Simulation summary

NiPt (Pm-3m) / MEAM (force field) / unit cell volume 25.58 Å³ / number of formula units Z 1